Simulation summary

Compound & Symmetry & Theory & Result \\
\hline
Nb$_{12}$Sn$_{3}$Te & Pmmm & DFT (r2SCAN) & Te-site V$_{zz}$ -0.87 ×10²¹ V/m²; Te-site field-gradient asymmetry parameter 0.91 \\
Zr$_{2}$Mn$_{3}$ & Fdd2 & DFT (r2SCAN) & Zr-site V$_{zz}$ -2.01 ×10²¹ V/m²; Zr-site field-gradient asymmetry parameter 0.47; absolute value of the nuclear quadrupole coupling constant of zirconium 8.54 MHz; highest-frequency Zr NQR line 2.46 MHz \\
TiPd$_{6}$Sn & P4/mmm & DFT (r2SCAN) & Ti-site V$_{zz}$ 0.45 ×10²¹ V/m²; Ti-site field-gradient asymmetry parameter 0.00; absolute value of the nuclear quadrupole coupling constant of titanium 2.71 MHz; highest-frequency Ti NQR line 0.580 MHz; Sn-site V$_{zz}$ 1.26 ×10²¹ V/m²; Sn-site field-gradient asymmetry parameter 0.00 \\
La$_{4}$AsTe$_{2}$Se & P2/m & r2SCAN+rVV10 & As-site V$_{zz}$ -0.65 ×10²¹ V/m²; As-site field-gradient asymmetry parameter 0.72; absolute value of the nuclear quadrupole coupling constant of arsenic 4.88 MHz; highest-frequency As NQR line 2.65 MHz; Se-site V$_{zz}$ -0.68 ×10²¹ V/m²; Se-site field-gradient asymmetry parameter 0.09 \\
Na2AuZn3 & R-3m & DFT (r2SCAN) & Na-site V$_{zz}$ 0.09 ×10²¹ V/m²; Na-site field-gradient asymmetry parameter 0.00; absolute value of the nuclear quadrupole coupling constant of sodium 0.222 MHz; highest-frequency Na NQR line 0.111 MHz; Zn-site V$_{zz}$ -4.01 ×10²¹ V/m²; Zn-site field-gradient asymmetry parameter 0.39 \\
Sr$_{3}$YSn$_{6}$ & R$\bar{3}$c & DFT (r2SCAN) & Sr-site V$_{zz}$ -1.14 ×10²¹ V/m²; Sr-site field-gradient asymmetry parameter 0.93; absolute value of the nuclear quadrupole coupling constant of strontium 8.43 MHz; highest-frequency Sr NQR line 1.30 MHz; Y-site V$_{zz}$ 0.17 ×10²¹ V/m²; Y-site field-gradient asymmetry parameter 0.00 \\
BaMg$_{2}$PtAg & I4mm & DFT (r2SCAN) & Ba-site V$_{zz}$ 5.34 ×10²¹ V/m²; Ba-site field-gradient asymmetry parameter 0.00; absolute value of the nuclear quadrupole coupling constant of barium 30.5 MHz; highest-frequency Ba NQR line 15.2 MHz; Mg-site V$_{zz}$ -1.21 ×10²¹ V/m²; Mg-site field-gradient asymmetry parameter 0.24 \\
Cr2HfS4 & C2/m & DFT (r2SCAN) & Cr-site V$_{zz}$ -0.76 ×10²¹ V/m²; Cr-site field-gradient asymmetry parameter 0.32; absolute value of the nuclear quadrupole coupling constant of chromium 2.75 MHz; highest-frequency Cr NQR line 1.40 MHz; Hf-site V$_{zz}$ -9.16 ×10²¹ V/m²; Hf-site field-gradient asymmetry parameter 0.42 \\
SrGaAlTe4 & P4/nbm & r2SCAN+rVV10 & Te-site V$_{zz}$ -30.4 ×10²¹ V/m²; Te-site field-gradient asymmetry parameter 0.60 \\
LaCoAl & Pbcm & DFT (r2SCAN) & La-site V$_{zz}$ -12.3 ×10²¹ V/m²; La-site field-gradient asymmetry parameter 0.47; absolute value of the nuclear quadrupole coupling constant of lanthanum 61.3 MHz; highest-frequency La NQR line 12.8 MHz; Co-site V$_{zz}$ 3.15 ×10²¹ V/m²; Co-site field-gradient asymmetry parameter 0.27 \\
Ca$_{2}$Cu$_{3}$AgSb$_{4}$ & P$\bar{4}$m2 & DFT (r2SCAN) & Ca-site V$_{zz}$ 1.05 ×10²¹ V/m²; Ca-site field-gradient asymmetry parameter 0.02; absolute value of the nuclear quadrupole coupling constant of calcium 1.03 MHz; highest-frequency Ca NQR line 0.222 MHz; Ag-site V$_{zz}$ -1.77 ×10²¹ V/m²; Ag-site field-gradient asymmetry parameter 0.00 \\
La$_{2}$MnFeO$_{6}$ & C2/m & r2SCAN+U & La-site V$_{zz}$ -11.0 ×10²¹ V/m²; La-site field-gradient asymmetry parameter 0.77; absolute value of the nuclear quadrupole coupling constant of lanthanum 54.9 MHz; highest-frequency La NQR line 11.0 MHz; Mn-site V$_{zz}$ -3.26 ×10²¹ V/m²; Mn-site field-gradient asymmetry parameter 0.37 \\